Simulation summary

Formula  Symmetry  Method  Result
MgBa2SeO6  Fm-3m  PET-OMat-S (machine-learned potential)  unit-cell volume (40 atoms) 526.9 Å³
NbCsF6  R-3  DFT (r2SCAN)  unit-cell volume (hexagonal axes, 24 atoms) 433.9 Å³
AlFe2Ge  Fm-3m  DFT (r2SCAN)  unit-cell volume (Z = 4) 188.2 Å³; volume per atom 11.76 Å³
Mg2Li2SiTeS4  Imm2  DFT (r2SCAN)  unit-cell volume 451.6 Å³; number of formula units Z 2; volume per atom 22.58 Å³
AlZn2AgTe4  I-4  HSEsol  unit-cell volume (Z = 2) 461.8 Å³; volume per atom 28.86 Å³
B3N2Sb  P3m1  rev-vdW-DF2  unit-cell volume (Z = 1) 62.03 Å³
IrBaN  P63/mmc  r2SCAN+rVV10  unit-cell volume 154.5 Å³; number of atoms in the cell 6
TiMoS4  R3m  rVV10  unit-cell volume (hexagonal axes) 340.5 Å³; number of formula units Z 3